Computed values

Calculations on the (213) face of Ag2BeGeSe4 (No. 121) with r²SCAN+rVV10 (remark: may be polar) yield a surface energy γ of 0.53 J/m2.
Calculations on the (001) face of AlCaPd (No. 57) (top layer half a plane of Al, then CaPd) with r2SCAN meta-GGA yield a surface energy γ of 1.09 J/m2.
Calculations on the (115) face of La5RhSn4 (No. 63) with r2SCAN meta-GGA yield a surface energy γ of 0.72 J/m2.
With r2SCAN meta-GGA, we obtain for the (001) face of AgO4Ru (No. 88) (top layer 2 O, then AgRu, pattern: 2 of 2 that end so) a surface energy γ of 0.27 J/m2.
Calculations on the (001) face of H6SrTh2 (No. 129) with r2SCAN meta-GGA yield a surface energy γ of 0.39 J/m2.
With r²SCAN+rVV10, we obtain for the (010) face of Ge24NaSn6TcTe32 (No. 8) (remark: perhaps lowered by a distortion) a surface energy γ of 0.47 J/m2.
Calculations on the (110) face of BFH4NO4P (No. 198) (top layer H, then H, half a plane of N2O2, 3 H and NH2BPO2F) with r2SCAN meta-GGA yield a surface energy γ of 0.54 J/m2.
Calculations on the (301) face of BaLiN (No. 62) with r2SCAN meta-GGA (remark: may be polar) yield a surface energy γ of 0.53 J/m2.